First-principles data

NiAs-type platinum monobismuthide by DFT-r2SCAN → magnetic moment 0.00 μB/formula unit
Ti5Co4Ag (P4/mmm) by DFT-PBEsol (remark: doubtful) → magnetic moment 2.6 μB/formula unit
Fe2GaAl (Pmmm) by DFT-r2SCAN → magnetic moment 0.00 μB/formula unit
L12 FePd3 (Pm-3m) by r2SCAN+SOC → magnetic moment 4.41 μB/formula unit
orthorhombic ScMnFeCoC (Pmmm, no. 47) by HSE12 (remark: another spin order may be lower) → magnetic moment 7.20 μB/formula unit
rock salt yttrium monophosphide by DFT-r2SCAN → magnetic moment 0.00 μB/formula unit
PtWSe4 (P42/mcm) by r2SCAN+rVV10 → magnetic moment 0.00 μB/formula unit
KRuP (P4/nmm) by DFT-r2SCAN → magnetic moment 0.00 μB/formula unit
orthorhombic LaIn2 (Imma, no. 74) by r2SCAN+rVV10 → magnetic moment 0.37 μB/formula unit
Ga2BiSb (I-42d) by rev-vdW-DF2 → magnetic moment 0.00 μB/formula unit
tetragonal lithium perrhenate (I-4, no. 82) by optB86b-vdW → magnetic moment 0.00 μB/formula unit
wurtzite-stannite Cu2MnSiSe4 by DFT-r2SCAN → magnetic moment 0.00 μB/formula unit
CaYRu4Si4 (P4/mmm) by DFT-r2SCAN → magnetic moment 0.00 μB/formula unit
tetragonal BaLaFeNbO6 (I-4, no. 82) by MS2 → magnetic moment 0.07 μB/formula unit
Cu2CdO4 (I41/a) by DFT-r2SCAN → magnetic moment 0.00 μB/formula unit
tetragonal magnesium germanium nitride (P41212, no. 92) by DFT-r2SCAN → magnetic moment 0.00 μB/formula unit
SiO2 (I-43m) by DFT-PBE → magnetic moment 0.00 μB/formula unit
tetragonal Na2Ti2As2O (I4/mmm, no. 139) by DFT-r2SCAN → magnetic moment 0.00 μB/formula unit
CrSnO4 (C2/m) by r2SCAN+U → magnetic moment 2.00 μB/formula unit
trigonal Y3Zr2N4 (P-3m1, no. 164) by r2SCAN+D4 → magnetic moment 0.00 μB/formula unit
monoclinic BaAg2CuF6 (P21/c, no. 14) by DFT-r2SCAN → magnetic moment 1.0 μB/formula unit
orthorhombic Ba2AsN3 (Cmcm, no. 63) by DFT-r2SCAN → magnetic moment 0.00 μB/formula unit
orthorhombic BaMg2S3 (Immm, no. 71) by r2SCAN+rVV10 → magnetic moment 0.00 μB/formula unit
RbF (P63/mmc) by DFT-PBE → magnetic moment 0.00 μB/formula unit